Calculated properties

Q: What does hybrid DFT (HSE06) give for Bi on the Ir site in BiGaIr2S6 in P21/m, monoclinic (2e (0.46, 0.25, 0.35)) (remark: further charges may be stable)?
A: The transition level ε(2+/1+) measured from the VBM is 0.24 eV, the transition level ε(2+/1+) measured down from the CBM is 1.40 eV, the transition level ε(1+/0) measured from the VBM is 0.53 eV and the transition level ε(1+/0) measured down from the CBM is 1.12 eV.

Task: estimate the hybrid DFT (HSE06) result for a P-for-O substitution in glassy GeO2 (mean value for the sites sampled) (remark: this method failed its lab check; a learned potential made the glass).
Answer: transition level ε(1+/0) measured from the VBM 3.43 eV, transition level ε(1+/0) measured down from the CBM 1.80 eV, transition level ε(0/1-) measured from the VBM 3.85 eV, transition level ε(0/1-) measured down from the CBM 1.38 eV, transition level ε(1+/1-) measured from the VBM 3.64 eV and transition level ε(1+/1-) measured down from the CBM 1.59 eV

Q: What does hybrid DFT (HSE06) give for a Ge-for-B substitution in Ag3BO3 (silver orthoborate) in R-3c, rhombohedral?
A: The transition level ε(1+/0) measured from the VBM is 0.89 eV, the transition level ε(1+/0) measured down from the CBM is 1.33 eV, the transition level ε(0/1-) measured from the VBM is 1.60 eV and the transition level ε(0/1-) measured down from the CBM is 0.62 eV.

Task: estimate the DD-RSH-CAM result for a C-for-O substitution in monoclinic zirconia in P21/c, monoclinic (4e (0.43, 0.17, 0.66)).
Answer: transition level ε(4+/3+) measured from the VBM 3.22 eV, transition level ε(4+/3+) measured down from the CBM 3.06 eV, transition level ε(1-/2-) measured from the VBM 4.03 eV and transition level ε(1-/2-) measured down from the CBM 2.24 eV

Task: estimate the r²SCAN with HSE06 band edges result for C on O's site in La2MoO6 in I41/acd (site 32g at 0.17 0.08 0.84).
Answer: transition level ε(4+/3+) measured from the VBM 1.04 eV, transition level ε(4+/3+) measured down from the CBM 2.96 eV, transition level ε(1+/0) measured from the VBM 1.98 eV and transition level ε(1+/0) measured down from the CBM 2.02 eV

Q: What does DD-RSH-CAM give for interstitial Pd in MgO in Fm-3m?
A: The transition level ε(3+/2+) measured from the VBM is 1.38 eV, the transition level ε(3+/2+) measured down from the CBM is 7.19 eV, the transition level ε(2+/1+) measured from the VBM is 3.31 eV, the transition level ε(2+/1+) measured down from the CBM is 5.26 eV, the transition level ε(1+/0) measured from the VBM is 4.39 eV and the transition level ε(1+/0) measured down from the CBM is 4.18 eV.

Q: What does r²SCAN+rVV10 with HSE06 band edges give for a Te vacancy defect in ordered Cd0.75Zn0.25Te in I-42m, tetragonal?
A: The transition level ε(2+/0) measured from the VBM is 0.70 eV, the transition level ε(2+/0) measured down from the CBM is 1.01 eV, the transition level ε(0/2-) measured from the VBM is 1.53 eV and the transition level ε(0/2-) measured down from the CBM is 0.18 eV.

Q: What does r²SCAN+rVV10 with HSE06 band edges give for interstitial H in AlPS4 in P-42c (remark: further charges may be stable)?
A: The transition level ε(1+/1-) measured from the VBM is 1.91 eV and the transition level ε(1+/1-) measured down from the CBM is 1.81 eV.

Q: What does hybrid DFT (HSE06) give for Li on Zn's site in Ba3ZnON2 in P4/mmm?
A: The transition level ε(0/1-) measured from the VBM is 0.33 eV and the transition level ε(0/1-) measured down from the CBM is 0.96 eV.

Q: What does hybrid DFT (HSE06) give for Si vacancy in diamond cubic Si in Fd-3m (remark: the host may rearrange around v_Si(-2))?
A: The transition level ε(1-/2-) measured from the VBM is 0.99 eV and the transition level ε(1-/2-) measured down from the CBM is 0.16 eV.

Task: estimate the r²SCAN with HSE06 band edges result for an I-for-Se substitution in PdSe (palladium(II) selenide) in P42/mbc, tetragonal (Wyckoff position 16i (0.11, 0.82, 0.22)) (remark: further charges may be stable).
Answer: transition level ε(1+/0) measured from the VBM 0.91 eV and transition level ε(1+/0) measured down from the CBM 0.01 eV

Q: What does DD-RSH-CAM give for Ge on the N site in BeGeN2 in Pna21, orthorhombic (4a (0.09, 0.63, 0.39)) (remark: further charges may be stable)?
A: The transition level ε(3+/2+) measured from the VBM is 1.31 eV, the transition level ε(3+/2+) measured down from the CBM is 4.36 eV, the transition level ε(2+/1+) measured from the VBM is 1.40 eV, the transition level ε(2+/1+) measured down from the CBM is 4.27 eV, the transition level ε(1+/0) measured from the VBM is 2.27 eV and the transition level ε(1+/0) measured down from the CBM is 3.40 eV.